DFT results

Pt2Zn3Al (Cmmm) was studied in r2SCAN, where its volume of the unit cell (12 atoms) equals 209.3 Å³.
LiCuMg28Al2O32 (#65) was studied in r2SCANh, where its volume of the unit cell equals 1170 Å³ and its number of atoms in the cell equals 128.
Ti5WZn2 (#139) was studied in HSE06, where its volume of the unit cell equals 257.9 Å³ and its number of atoms in the cell equals 16.
MoNiSi (#216) was studied in SevenNet-l3i5 (machine-learned potential), where its volume of the unit cell (12 atoms) equals 175.4 Å³.
Within PET-OMat-S (machine-learned potential), CaPd3Ge (#99) is found to have a volume of the unit cell (5 atoms) of 95.58 Å³ and a volume per atom of 19.12 Å³.
AuNiAgIn (F222) was studied in SevenNet-0 (machine-learned potential), where its volume of the unit cell (16 atoms) equals 271.6 Å³.
Ta3MoC4 (#139) was studied in r2SCAN+SOC, where its volume of the unit cell (Z = 2) equals 174.8 Å³ and its volume per atom equals 10.93 Å³.
Within r2SCAN+rVV10, C13H11NO5 (P-1) is found to have a volume of the unit cell of 566.4 Å³ and a number of atoms in the cell of 60.
TaNb2C3 (#139) was studied in PBEsol, where its volume of the unit cell (Z = 2) equals 131.9 Å³ and its volume per atom equals 10.99 Å³.
TiAu2In (#123) was studied in SevenNet-l3i5 (machine-learned potential) (remark: doubtful: it relaxed to a cell whose proportions differ from the given one's by over 8%), where its volume of the unit cell equals 75.17 Å³, its number of atoms in the cell equals 4 and its volume per atom equals 18.79 Å³.
Within PBE+U, TlCr5O8 (#53) is found to have a volume of the unit cell (Z = 2) of 336.3 Å³.
tetragonal perovskite TiSnO3 (P4mm) was studied in HSE06, where its volume of the unit cell (5 atoms) equals 67.45 Å³.